Simulation summary

Calculations on lithium replacing beryllium in Na2BeB2O5 in C2/c (in the growth that favours it most) with r²SCAN with HSE06 band edges (remark: further charges may be stable) yield an energy of defect formation with the Fermi level at the gap centre of 0.37 eV.
With r2SCAN, we obtain for Zr3Ta2C5 in R-3m an absorption cross section per unit volume of a small sphere in water from 400 to 700 nm of 12 μm²/μm³ and an absorption cross section per unit volume of a small sphere in water from 700 to 1350 nm of 14 μm²/μm³.
Calculations on the (111) surface of Ba2MgH6 in Fm-3m (13.8 Å film) with rev-vdW-DF2 (remark: doubtful: it includes the strain energy of another functional's geometry) yield a surface energy of 0.41 J m-2.
With r2SCAN, we obtain for CoNi2ZnN in P4/mmm a stiffness matrix element C11 of 363 GPa, a stiffness matrix element C12 of 131 GPa, a stiffness matrix element C13 of 122 GPa, a stiffness matrix element C33 of 415 GPa, a stiffness matrix element C44 of 81.8 GPa and a stiffness matrix element C66 of 61.4 GPa.
With a dielectric-dependent hybrid + spin-orbit coupling, we obtain for the junction between LaScO3 and Y0.5Bi0.5InO3 on a (001) LaInO3 substrate a valence band offset ΔEv (positive if lower in Y0.5Bi0.5InO3) of -0.522 eV, a calculated Eg(LaScO3) of 6.049 eV and a calculated Eg(Y0.5Bi0.5InO3) of 4.164 eV.
With r2SCAN, we obtain for BiTiBO5 in C2/c a Vzz at the Bi nucleus of 38.3 ×10²¹ V/m², a bismuth electric field gradient (EFG) asymmetry parameter of 0.58, an unsigned quadrupole coupling constant (QCC) of Bi of 391 MHz, a highest Bi NQR frequency of 63.4 MHz, a Vzz at the Ti nucleus of -10.2 ×10²¹ V/m² and a titanium electric field gradient (EFG) asymmetry parameter of 0.34.
With LDA, we obtain for a neutral vacancy on the potassium sublattice (site 1 of 2) in K2NaSbCl6 in R3 (30-atom cell, from the pure elements) (remark: doubtful: it includes the strain energy of another functional's geometry) a formation energy of 4.75 eV.
Calculations on In4Br7 in C2/c with r²SCAN+rVV10 yield an electron density-of-states effective mass of 0.81 m0, a Nc at 300 K of 1.8e+19 cm⁻³, a gap to the next-higher conduction band of 0.00 eV, a hole eff. mass of 3.9 m0, a valence-band density-of-states effective mass of 6.1 m0 and a VB effective density of states at 300 K of 3.8e+20 cm⁻³.
With r²SCAN with HSE06's shift, we obtain for amorphous Ge–Te–Se (33 at.% Ge, 35 at.% Te and 32 at.% Se) (remark: a learned potential made the glass; this method failed a lab check: Tauc gap, between like materials) a calculated Tauc gap energy ET of 0.793 eV.
Calculations on a neutral silicon-on-gallium antisite defect in ordered Ba0.5Ca0.5GaSi in P63/mmc (36-atom cell) with LDA yield a DOS near EF (about ±0.4 eV) of 0.378 states/eV per atom.
With r²SCAN+rVV10 with HSE06 band edges, we obtain for orthorhombic Ag2SO4(011) on a cubic CdTe(110) substrate a valence band offset ΔEv (positive if lower in CdTe) of -0.81 eV and a conduction band offset ΔEc (positive if lower in CdTe) of 1.06 eV.
With r²SCAN+U+rVV10, we obtain for Cs2LiMnBr6 in P-3m1 a PDOS(EF) of manganese 3d orbitals per eV per atom of Mn of 0.55 and a PDOS(EF) of bromine 4p orbitals per eV per atom of Br of 0.33.
With r²SCAN+rVV10, we obtain for C6H15SSb in P31c an electron effective mass of 1.70 m0.
With r2SCAN, we obtain for Hf2Ni/β-Ga2O3(100) a specific interfacial energy of -3.64 J m-2.
With DD-RSH-CAM, we obtain for Cs2SrPb2Se4 in C2/m (-1% biaxial strain in the (001) plane) a calculated band-gap energy of 2.08 eV.
Calculations on Sr3Ag2Ga9 in Immm with r2SCAN yield a minimum Ga–Ga interatomic distance of 2.63 Å, a shortest Ag–Ga distance of 2.72 Å and a shortest Sr–Ga distance of 3.21 Å.
With r²SCAN+rVV10, we obtain for BaTiN2 in P4/nmm an atomic volume of 15.8 Å³/atom.
Calculations on AgAl2PSeS in Cmc21 with HSE06 yield an atomic volume of 22.1 Å³/atom.
Calculations on the (001) surface of CsFeCl4 in Pnma (ending in Cl over Cl and CsCl2) with r²SCAN+U+rVV10 yield a sphere-integrated magnetisation of the outermost iron atoms of 3.89 μB.
Calculations on SnIn4Te7 in P-3m1 (on the lattice of SnSb4Te7) with r²SCAN+rVV10 yield a DOS near EF (about ±0.4 eV) of 0.295 states/eV per atom.
With r2SCAN, we obtain for CsPr(CO3)2 in P-1 a bulk modulus of 46 GPa.
With r²SCAN+rVV10, we obtain for orthorhombic YAlO3(100) on top of cubic Rb2SnCl6(110) a work per unit area to separate the interface into two free surfaces of 0.538 J m-2, a closest atomic contact across the interface of 2.73 Å and an interfacial dipole of 0.0346 eV.
Calculations on Ca2Mn2Si2C in C2/m with r2SCAN yield a largest on-site spin moment (sphere-integrated) of 2.41 μB.
With PBEsol, we obtain for ZrPb in Cmcm a min. optical phonon freq. at Γ (imag. as negative) of 33.39 1/cm.
Calculations on Rb2AuBi in Cmcm with r2SCAN yield a bulk modulus of 15 GPa.
With r2SCAN, we obtain for Nb8Re2O7 in P4/mmm a bulk modulus of 263 GPa.
With HSE06, we obtain for TaCuSi2 in P4/nmm (on the lattice of HfCuSi2) a min. optical phonon freq. at Γ (imag. as negative) of 88.99 1/cm.
With r²SCAN+U shifted to the HSE06 gap, we obtain for K3La2CeO6 in C2/m a calculated absorption threshold measured from the band-gap energy of 0.37 eV, a lowest photon energy with direct absorption coefficient α_dir ≥ 10 μm⁻¹ of 6.07 eV, an absorption coefficient at 589 nm from direct transitions of 0.00 per μm and a limiting efficiency of a 0.5-micrometre-thick solar cell based on the direct absorption spectrum of 4.6 %.
Calculations on Pb2B2S5 in P41212 with r2SCAN yield a shortest B–S distance of 1.91 Å and a shortest Pb–S distance of 2.78 Å.
Calculations on hole transport in CaIr2B2 in Fddd with HSE06 + spin-orbit coupling yield a maximum power factor divided by relaxation time at 300 K of 2.2 ×10¹⁰ W/(m K² s), a maximum power factor divided by relaxation time at 600 K of 8.5 ×10¹⁰ W/(m K² s) and a maximum power factor divided by relaxation time at 900 K of 16 ×10¹⁰ W/(m K² s).
Calculations on Hf8Cr in I4/mmm (on the lattice of Nb8Cr) with r²SCAN+rVV10 yield a calculated band-gap energy of 0.00 eV.
With r²SCAN with HSE06 band edges, we obtain for the Al2O3/Ba3Mo interface (remark: a learned potential made the glass; doubtful) a Schottky barrier height for holes of 5.10 eV.